Simulation summary

- GdS2 (P21/c): DFT-r2SCAN total spin moment per formula unit 0.00 μB
- ZrB2O4F2 (Amm2): DFT-HSE06 net magnetic moment 0.00 μB per formula unit
- CaCrIn5 (P4/mmm): DFT-r2SCAN magnetic moment 3.55 μB per formula unit
- V3MnGa2C2 (P-6m2): DFT-PBEsol (remark: another spin order may be lower) net moment per formula unit 1.66 μB
- LiOH·H2O (C2/m): rev-vdW-DF2 total spin moment per formula unit 0.00 μB
- Sr2GdAu5S6 (C2/m): PBE+U (remark: another spin order may be lower) net moment 7.0 μB/formula unit
- SrMn4O8 (C2/m): r²SCAN+U total spin moment 14.00 μB per formula unit
- Rb5Mn6Sb4As2 (I4/mmm): DFT-PBE magnetic moment 0.00 μB per formula unit
- C6H10Br2Cl2CuN8 (P21/c): r²SCAN+rVV10 net magnetic moment 1.00 μB per formula unit
- TlPb6BiNiSi6O21 (P-1): DFT-r2SCAN (remark: the magnetic order is undecided) total magnetic moment 0.00 μB per formula unit
- CuFeC2O6 (R-3): AM05+U magnetic moment per formula unit 5.0 μB
- YNiPb2 (Cmcm): DFT-r2SCAN magnetic moment 0.00 μB per formula unit
- NaLiSc2Hf4S12 (C2/m): r²SCANh magnetic moment per formula unit 0.00 μB
- RuCu5Pd3 (Imm2): WC (remark: another spin order may be lower) net moment 1.32 μB/formula unit
- Bi2Ge2Se5 (P-3m1): r²SCAN+D4 net magnetic moment 0.00 μB per formula unit
- LiBa2Fe2N3 (C2/c): DFT-r2SCAN total magnetic moment 0.00 μB per formula unit